Task: estimate the HSE06 with spin–orbit coupling result for the InP–InAlP (In content 87.5%) heterointerface on InP(110).
Answer: conduction-band edge of In0.875Al0.125P above that of InP 0.129 eV, valence-band edge of InP above that of In0.875Al0.125P 0.024 eV, calculated Eg(InP) 1.384 eV and calculated Eg(In0.875Al0.125P) 1.537 eV

Task: estimate the r²SCAN result for Ca3Al2N4 [#58].
Answer: K/G 1.30, speed of longitudinal sound waves 8.56 km s⁻¹, S-wave velocity VS 5.28 km s⁻¹, mean acoustic wave velocity 5.82 km s⁻¹, Debye temperature 727 K and minimum lattice contribution to the thermal conductivity 1.9 W/m·K

Task: estimate the r²SCAN result for La2Rh3PdSb4 [P-4m2].
Answer: Rh–Sb nearest-neighbor distance 2.60 Å, Pd–Sb nearest-neighbor distance 2.68 Å and La–Rh nearest-neighbor distance 3.44 Å

Q: What does TASK give for CsCdBi [#129]?
A: The N(E) within ~0.2 eV of EF is 0.077 states/eV per atom.

Task: estimate the r2SCAN, against HSE06's band edges result for a vacancy on the selenium sublattice in Cs2Pd3Se4 [#69].
Answer: depth of the donor charge transition level from the CBM 1.41 eV, acceptor charge transition level referenced to the VBM 1.69 eV and depth of the defect's deepest level from the nearer band edge 0.42 eV

Q: What does r2SCAN+U give for alluaudite Na2Fe3(PO4)3?
A: The me* is 15.00 m0.

Task: estimate the GGA-PBEsol result for MgYRh2Sn2 [#164] (in the MgYRh2Ge2 lattice).
Answer: N(E) within ~0.2 eV of EF 0.412 states/eV per atom, Hill shear modulus 66.48 GPa, isotropic Young's modulus in the Voigt–Reuss–Hill (VRH) scheme 177.1 GPa, second-order elastic constant C11 325.7 GPa, second-order elastic constant C12 154.8 GPa and second-order elastic constant C13 127.4 GPa

Q: What does r2SCAN+rVV10 give for the 121Sb nuclear gamma resonance (NGR) spectrum of KAg2SbS4 [#121]?
A: The Sb isomer shift δ (vs. InSb) is 2.15 mm/s, the Sb quadrupole coupling constant is -0.62 mm/s, the principal component of the electric field gradient at the antimony site is 1.41 ×10²¹ V/m² and the asymmetry parameter of the electric field gradient at Sb is 0.00.

Q: What does HSE06+BSE give for wolframite InTaO4 [P2/c]?
A: The EB of the lowest-lying direct exciton is 0.538 eV, the spectral position of the lowest-energy bright exciton is 5.040 eV and the real part of the complex refractive index at 589 nm with excitonic effects is 2.232.

Task: estimate the DD-RSH-CAM result for a niobium-on-tellurium substitution in TeO2 [#15].
Answer: trap level Et − Ev (-1/+1) 2.65 eV, trap depth Ec − Et (-1/+1) 2.04 eV, trap level Et − Ev (-3/-1) 4.17 eV and trap depth Ec − Et (-3/-1) 0.52 eV

Task: estimate the r²SCAN result for Ag2AlSbSe4 [#67].
Answer: calculated band gap 0.00 eV

Task: estimate the r²SCAN result for the (110) facet of rock-salt TaC [#225] (terminated by half a layer of TaC, with TaC beneath).
Answer: directionally averaged tensile surface stress 3.0 N/m

Task: estimate the r²SCAN result for LaNi6Sn6 [#71].
Answer: number of electrons in occupied 5d states per La atom 2.7, occupied La 5d band center relative to the Fermi level -3.17 eV, number of electrons in occupied 4f states per La atom 0.2, occupied La 4f band center relative to the Fermi level -2.12 eV, number of electrons in occupied 3d states per Ni atom 8.9 and occupied Ni 3d band center relative to the Fermi level -1.76 eV

Task: estimate the r²SCAN result for Ti47VGe47B [#6] (remark: the magnetic order is undecided).
Answer: highest magnetic moment on any atom 0.64 Bohr magnetons, saturation magnetization 0.00 T and absolute value of the spin polarization at EF 4 %

Q: What does HSE give for Hf3Co6Al2In [Immm]?
A: The N(E) within ~0.4 eV of EF is 0.440 states/eV per atom, the spin polarization near EF is -30.72 % and the maximum atom-resolved spin moment is 1.808 Bohr magnetons.

Task: estimate the rVV10 result for AgHSe [Aem2].
Answer: bulk modulus B0 18 GPa

Q: What does HSEsol give for InAl3N4 [#31]?
A: The ΔEf is -1.19 eV atom⁻¹.

Task: estimate the GGA-PBEsol result for Mg2Zn3O5 [#166].
Answer: minimum optical phonon frequency ω_min at the Γ point (imaginary modes negative) 85.12 cm-1, average lattice thermal conductivity at room temperature 7.270 W/m·K, in-plane (⊥ c) lattice thermal conductivity at room temperature 8.175 W/m·K, c-axis κ_lat at room temperature 5.459 W/m·K and direction-averaged lattice contribution to the thermal conductivity at room temperature with every element isotopically pure 7.410 W/m·K

Q: What does r²SCAN give for Mg6AgZn5 [Cmmm]?
A: The Ag 4d projected DOS at the Fermi level (states/eV per Ag atom) is 0.027 and the Zn 3d projected DOS at the Fermi level (states/eV per Zn atom) is 0.004.

Q: What does r2SCAN+U give for cubic BaFeO3 [Pm-3m]?
A: The R(450 nm) is 37 %, the R(550 nm) is 23 %, the R(633 nm) is 29 % and the R(650 nm) is 30 %.

Q: What does HSE give for the (100) facet of LiTbO2 [#62] (O-terminated, with Tb beneath, from the bulk band edges) (remark: 4f levels left out)?
A: The surface electron affinity χ is 1.28 eV.

Task: estimate the GGA-PBEsol result for the (101) facet of TlSe-type TlInTe2 [#140] (thickness t = 10.8 Å).
Answer: calculated band gap 0.53 eV
In experiments on bulk TlInTe2 (I4/mcm), the band gap is 0.86 eV (indirect).

Task: estimate the r²SCAN result for the 119Sn nuclear gamma resonance (NGR) spectrum of Ba2Au3Zn4Sn [#115].
Answer: Sn Mössbauer isomer shift with respect to CaSnO3 or SnO2 2.11 mm/s, Sn Mössbauer ΔEQ 1.52 mm/s, principal component of the electric field gradient at the tin site -18.3 ×10²¹ V/m² and asymmetry parameter of the electric field gradient at Sn 0.00

Task: estimate the r2SCAN+U shifted to the HSE06 gap result for Bi6FeP2O14F2 [C2/c].
Answer: 589 nm refractive index for polarization 7° off the c-axis 2.09, refractive index nearly perpendicular to (100) at a wavelength of 589 nm 2.17 and refractive index at 589 nm for light polarized along b 2.18

Task: estimate the r²SCAN result for BiScNbO6 [#102].
Answer: imaginary part of the interband dielectric function at 3 eV 3.5 and imaginary part of the interband dielectric function at 5 eV 7.3

Q: What does r2SCAN+rVV10 shifted to the HSE06 gap give for GaIrS3 [P21/m]?
A: The calculated onset energy in excess of the band gap Eg is 0.35 eV, the threshold energy for direct absorption of 10 per micrometer is 2.85 eV, the α_dir(589 nm) is 0.00 per μm and the ideal PCE at 0.5 μm absorber thickness (direct transitions only) is 13.6 %.

Task: estimate the r²SCAN result for W3BC [#63].
Answer: imaginary part of the interband dielectric function at 0.5 eV 74, imaginary part of the interband dielectric function at 0.75 eV 59, imaginary part of the interband dielectric function at 1 eV 46, imaginary part of the interband dielectric function at 1.25 eV 41, imaginary part of the interband dielectric function at 1.5 eV 37 and imaginary part of the interband dielectric function at 2 eV 24

Task: estimate the HSE result for ZnAl2O4 spinel.
Answer: calculated band gap 5.95 eV

Q: What does r²SCAN give for L21 Ru2FeSn?
A: The real part of the dielectric constant at a wavelength of 633 nm is 14 and the imaginary part of the dielectric constant at a wavelength of 633 nm is 27.

Task: estimate the r2SCAN+U+rVV10 result for Rb2CuICl3 [#41].
Answer: mean Bader effective charge QB of Rb 0.85 e, mean Bader effective charge QB of Cu 0.92 e, mean Bader effective charge QB of I -0.57 e and mean Bader effective charge QB of Cl -0.69 e

Task: estimate the r2SCAN+U result for Li7UO6 [#146] (for T = 300 K).
Answer: lattice thermal conductivity κL 4.0 W/m·K, κ_lat without phonon-isotope scattering 4.0 W/m·K, lattice thermal conductivity at a grain size of 100 nm 2.9 W/m·K, lattice thermal diffusivity αL 1.3 mm²/s, isochoric volumetric heat capacity 3.04 MJ/(m³ K) and heat-capacity-weighted anharmonic linewidth (% of frequency) 4.7

Q: What does r²SCAN give for CdAl4P4Te [#160] (+1% uniaxial strain parallel to [11-20])?
A: The minimum optical phonon frequency ω_min at the Γ point (imaginary modes negative) is 32.73 cm-1.